DFT results

cuprite (Cu<sub>2</sub>O), nitrogen–sodium defect pair (N<sub>O</sub>–Na<sub>Cu</sub>) by HSE06 hybrid DFT => E<sub>bind</sub> for (N<sub>O</sub>–Na<sub>Cu</sub>)<sup>×</sup> formed from N<sub>O</sub><sup>×</sup> + Na<sub>Cu</sub><sup>×</sup> (isolated defects minus complex) -0.33 eV, E<sub>bind</sub> for (N<sub>O</sub>–Na<sub>Cu</sub>)′ formed from N<sub>O</sub>′ + Na<sub>Cu</sub><sup>×</sup> (isolated defects minus complex) -0.89 eV
CuNiF<sub>2</sub> (R-3m, #166) by r2SCAN meta-GGA => average nickel spin moment with its induced spin polarisation included 1.96 μ_B